Calculated properties

At the r2SCAN and r2SCAN+rVV10 level, MgCdSn2P4 [I-4] (remark: signs depend on the cell's orientation) shows a linear EO (Pockels) coefficient r63 of -3.25 pm/V, a linear EO (Pockels) coefficient r41 of -3.19 pm/V, a linear EO (Pockels) coefficient r13 of -0.06 pm/V and a linear EO (Pockels) coefficient r51 of -0.04 pm/V.